Task: estimate the DFT (r2SCAN) result for HgGaF6 (P-1).
Answer: volume of the unit cell (Z = 1) 106.1 Å³

Task: estimate the DFT (LDA) result for CuGaO2 (R3m).
Answer: volume of the unit cell (hexagonal axes) 137.3 Å³, number of atoms in the cell 12 and volume per atom 11.44 Å³

Q: What does rMS-RPBEl give for MnRh2In (R-3m)?
A: The volume of the unit cell (hexagonal axes, Z = 3) is 183.6 Å³ and the volume per atom is 15.30 Å³.

Q: What does PET-OMat-S (machine-learned potential) give for PrAlO2S (P4/mmm)?
A: The volume of the unit cell (Z = 1) is 70.53 Å³.

Task: estimate the DFT-PBE result for Ag3Sn (Pm-3m).
Answer: volume of the unit cell 77.92 Å³ and number of formula units Z 1

Q: What does DFT (r2SCAN) give for MnCo (Pmma)?
A: The volume of the unit cell (4 atoms) is 40.25 Å³.

Task: estimate the DFT (r2SCAN) result for SrAuSn3 (I4mm).
Answer: volume of the unit cell (Z = 2) 278.0 Å³

Task: estimate the DFT (r2SCAN) result for CrRuPd6 (P4/mmm) (remark: doubtful).
Answer: volume of the unit cell 118.7 Å³ and number of formula units Z 1

Task: estimate the PBE+D3(BJ) result for rock-salt ZnO.
Answer: volume of the unit cell 78.97 Å³ and number of formula units Z 4

Q: What does DFT-PBEsol give for VTa8 (I4/mmm)?
A: The volume of the unit cell (18 atoms) is 309.6 Å³.

Task: estimate the DFT-PBEsol result for RuOsAl2 (Fm-3m).
Answer: volume of the unit cell (Z = 4) 212.8 Å³ and volume per atom 13.30 Å³

Q: What does r²SCAN+rVV10 give for SrSnO2Br2 (P4mm)?
A: The volume of the unit cell is 123.0 Å³ and the number of atoms in the cell is 6.

Task: estimate the DFT (r2SCAN) result for SrScGe (P4/nmm).
Answer: volume of the unit cell 165.0 Å³, number of formula units Z 2 and volume per atom 27.50 Å³

Q: What does DFT (r2SCAN) give for YScPd2Bi2 (Pm)?
A: The volume of the unit cell (Z = 4) is 570.2 Å³.

Task: estimate the WC result for KLiCdTe2 (I-4m2).
Answer: volume of the unit cell (Z = 2) 301.9 Å³

Q: What does hybrid DFT (HSE06) give for Pb5SnSe5S (Pm)?
A: The volume of the unit cell (Z = 1) is 344.3 Å³.

Task: estimate the DFT (r2SCAN) result for BaPt3 (R-3m).
Answer: volume of the unit cell (hexagonal axes, Z = 3) 295.6 Å³

Task: estimate the DFT (LDA) result for PbSnTe2 (R-3m).
Answer: volume of the unit cell (hexagonal axes) 373.7 Å³ and number of atoms in the cell 12

Q: What does DFT-PBE give for InGaPSb (R3m)?
A: The volume of the unit cell (hexagonal axes) is 341.0 Å³, the number of atoms in the cell is 12 and the volume per atom is 28.42 Å³.

Task: estimate the PBE+D3(BJ) result for WReS2Se2 (P3m1).
Answer: volume of the unit cell 109.5 Å³ and number of atoms in the cell 6

Q: What does DFT-PBE give for CuAl3 (Pm-3m)?
A: The volume of the unit cell is 60.48 Å³, the number of formula units Z is 1 and the volume per atom is 15.12 Å³.

Task: estimate the r²SCAN+rVV10 result for SbCrF6 (R-3).
Answer: volume of the unit cell (hexagonal axes) 326.0 Å³, number of atoms in the cell 24 and volume per atom 13.58 Å³

Q: What does GFN1-xTB (tight binding) give for zinc-blende TiC?
A: The volume of the unit cell is 95.74 Å³, the number of atoms in the cell is 8 and the volume per atom is 11.97 Å³.

Task: estimate the hybrid DFT (HSE06) result for In3Al6BC2 (C2/m).
Answer: volume of the unit cell (Z = 2) 401.7 Å³

Task: estimate the rVV10 result for GeSH2 (Cm).
Answer: volume of the unit cell (Z = 2) 150.2 Å³

Task: estimate the DFT-PBEsol result for Zr12C6AsP2Se3 (P-62m).
Answer: volume of the unit cell 378.8 Å³ and number of formula units Z 1

Q: What does GFN1-xTB (tight binding) give for Pd7In (I4/mmm)?
A: The volume of the unit cell is 254.2 Å³ and the number of atoms in the cell is 16.

Q: What does r²SCAN+rVV10 give for KCaSbBr2Cl4 (C2)?
A: The volume of the unit cell is 577.7 Å³, the number of atoms in the cell is 18 and the volume per atom is 32.09 Å³.

Task: estimate the r²SCAN+D3(BJ) result for DySI (Pmmn) (remark: not the ground state).
Answer: volume of the unit cell 203.7 Å³ and number of formula units Z 2

Task: estimate the DFT-PBEsol result for SrCaNiZn (R3m).
Answer: volume of the unit cell (hexagonal axes, 12 atoms) 334.6 Å³

Q: What does DFT-PBE give for Cs2LiSbI5Br (Pm)?
A: The volume of the unit cell (Z = 1) is 458.0 Å³.

Q: What does r²SCAN+rVV10 give for PbIn2ThBr8 (P2/m)?
A: The volume of the unit cell (Z = 1) is 457.0 Å³ and the volume per atom is 38.08 Å³.